{"compound": "TiB2", "space_group": "P6/mmm", "system": "on the lattice of CrB2", "method": "HSE", "bulk elastic modulus [GPa]": 335, "experiment": "unstrained TiB2 (P6/mmm): bulk modulus = 244 GPa"}
{"compound": "Bi13O20", "space_group": "I23", "method": "r²SCAN", "bulk elastic modulus [GPa]": 57}